Simulation summary

| crystal | space group | case | method | remark | result |
|---|---|---|---|---|---|
| orthorhombic Fe3LaCa2O8 | Pmc21, No. 26 | - | r2SCAN+U | - | electron effective mass m* 14.00 mₑ |
| monoclinic PtZr2Sb4 | P21/m, No. 11 | - | r2SCAN+rVV10 | - | mean atomic volume 22.7 Å³ per atom |
| Y2Fe5C4 | Fmmm | - | r²SCAN | - | lightness in the CIE L*a*b* color space 76; CIELAB a* 0.00; b* coordinate in CIELAB colour space 0.00; CIELAB chroma C* 0.00 |
| monoclinic Pb2Te3 | C2/c, No. 15 | - | r2SCAN shifted to the HSE06 gap with spin–orbit coupling | - | RI at 589 nm (14° from the c axis) 4.36; 589 nm refractive index along an indicatrix axis inclined at 32° to a 4.26; refractive index nb at 589 nm 4.85 |
| CuAu(101) coating on GeO2(110) (rutile type) | - | - | r2SCAN+rVV10 | - | interface spacing 2.01 Å |
| Sn3Te | P4/mmm | - | r²SCAN | - | enthalpy of formation -0.03 eV atom⁻¹ |
| Sr5Ir2Zn5 | C2/m | - | r²SCAN | - | reflectance at a wavelength of 450 nm 46 %; reflectance at a wavelength of 550 nm 48 %; reflectance at a wavelength of 633 nm 49 %; reflectance at a wavelength of 650 nm 49 % |
| Hf2TaS4Se2 | C2/m | sheet, 3 layers | rVV10 | - | energy of cleavage 0.42 J/m^2 |
| ScTi3Pt3AuGe4 | Pmm2 | - | GGA-PBEsol | - | computed direct band gap 0.74 eV |
| Ga3AlPAs3 | Pmm2 | Hg substituting for Al, 1 in 4 | BEEF-vdW | - | computed largest spacing between adjacent energy levels near the Fermi level 0.805 eV; computed occupied-unoccupied gap 0.000 eV |
| orthorhombic Ga7Ru8V7 | Cmmm, No. 65 | - | LDA | - | calculated density 9.51 g/cm3; energy above the convex hull of competing phases 90 meV/atom; density of states at the Fermi energy 0.49 per eV per atom |
| a-Zr0.9Ba0.1O1.38N0.35/GaN stack | - | - | r2SCAN with hybrid band edges | a learned potential made the glass; this method failed a lab check: barrier for electrons | band offset CBM(Zr0.9Ba0.1O1.38N0.35) − CBM(GaN) 1.191 eV |
| Na3Cu3P2Se2S6 | P1 | - | PBEsol+D3 | doubtful | hole effective mass mh* harmonically averaged over directions 1.048 mₑ |
| Mg2Rh3Zn | Cmmm | - | r²SCAN | - | Rh-4d N(EF) per eV per Rh atom 0.66; Zn-3d N(EF) per eV per Zn atom 0.027 |
| La2NiTiO6 | R-3 | - | r2SCAN+U shifted to the HSE06 gap | - | ordinary index no at 589 nm (E ⊥ c) 2.28; refractive index n in the crystallographic c direction at λ = 589 nm 2.21 |
| tetragonal Sr5Sb3F | I4/mcm, No. 140 | - | r2SCAN+rVV10 | - | electron effective mass for density of states calculations 1.1 mₑ; effective conduction band density of states (300 K) 2.8e+19 per cm³; energy of the next conduction band above the lowest one 0.29 eV; mh 0.46 mₑ; hole density-of-states effective mass 0.87 mₑ; Nv at 300 K 2e+19 per cm³ |
| monoclinic ThCu3Cs2F12 | C2, No. 5 | - | r2SCAN+U | - | mean atomic volume 16.8 Å³ per atom |
| tetragonal Al2CO | P-4m2, No. 115 | at 300 K | r²SCAN | - | cutoff frequency for 50% of the phonon heat transport in 100 nm grains 231 cm-1; cutoff frequency for 90% of the phonon heat transport in 100 nm grains 367 cm-1 |
| LaZnPO | R-3m | - | r²SCAN | - | electron effective mass for density of states calculations 0.50 mₑ; effective conduction band density of states (300 K) 8.9e+18 per cm³; energy of the next conduction band above the lowest one 0.15 eV; mh 0.63 mₑ; hole density-of-states effective mass 1.6 mₑ; Nv at 300 K 5.1e+19 per cm³ |
| cubic Ir4PtNb | F-43m, No. 216 | - | GGA-PBEsol | - | ν_VRH 0.331; polycrystalline longitudinal elastic wave velocity vl 4.959 km s⁻¹; polycrystalline shear wave velocity 2.493 km s⁻¹; Debye temperature from elastic constants 333.7 K |
| monoclinic HfSrGeO5 | C2/c, No. 15 | - | r2SCAN+rVV10 | - | computed band-gap energy 4.33 eV |
| ScAu4 | I4/m | +2.4% uniaxial strain along [110] | GGA-PBEsol | - | lowest Γ-point phonon frequency excluding acoustic modes (imaginary reported as negative) 75.75 cm-1 |
| Ni9O10 | P-1 | - | r2SCAN+U | - | net magnetic moment μ 0.00 μ_B/atom |
| amorphous Si67La28Al5 oxynitride with 19% N | - | - | r2SCAN+rVV10 | a learned potential made the glass; this method failed its lab check; its conductivities tend to be low | harmonic (Allen-Feldman) thermal conductivity at 600 K 0.839 W/(m K) |
| Na6UO6 | R-3 | - | r2SCAN shifted to the HSE06 gap with spin–orbit coupling | - | RI (long-wavelength limit) 1.72; optical dielectric constant 2.96; real part of the complex refractive index at 589 nm 1.76; optical anisotropy Δn in the long-wavelength limit 0.015; birefringence at 589 nm 0.017; Abbe no. 29 |
| monoclinic OsK2O4 | C2/m, No. 12 | - | r²SCAN | - | atomization energy per atom with SOC 4.49 eV atom⁻¹ |
| rhombohedral GeSb3 | R-3m, No. 166 | - | r2SCAN+rVV10 | - | enthalpy of formation 0.11 eV atom⁻¹ |
| orthorhombic Au5Pd6Sb | Immm, No. 71 | - | r²SCAN | - | elastic modulus c11 207 GPa; elastic modulus c12 143 GPa; elastic modulus c13 110 GPa; elastic modulus c22 182 GPa; elastic modulus c23 157 GPa; elastic modulus c33 205 GPa |
| GaGeTe(0001) [R-3m]/K2Se(111) [Fm-3m] heterointerface | - | - | r2SCAN+rVV10 with HSE06 band edges | - | band offset VBM(GaGeTe) − VBM(K2Se) -0.168 eV; band offset CBM(GaGeTe) − CBM(K2Se) -2.32 eV |
| monoclinic Ir6Ba7O19 | C2/m, No. 12 | (001) facet, Ba-terminated, with O beneath, from the bulk band edges | r²SCAN | - | surface ionization energy 2.67 eV |
| monoclinic RuKRb2O4 | C2, No. 5 | - | r²SCAN | - | average Bader charge of Rb 0.85 e; average Bader charge of K 0.84 e; average Bader charge of Ru 1.79 e; average Bader charge of O -1.08 e |
| monoclinic IrSb2 | P21/c, No. 14 | Te replacing Sb (Te_Sb), site 4e at 0.16 0.64 0.32, in the growth that favours it most | r2SCAN with HSE06 band edges | further charges may be stable | defect formation energy E^f for a mid-gap Fermi level 0.36 eV |